| Crystal | Space group | Functional | Remark | Unit cell volume (10 atoms) [Å³] |
|---|---|---|---|---|
| VCsBr₃ | #194 | DFT-PBEsol | not the ground state | 307.3 |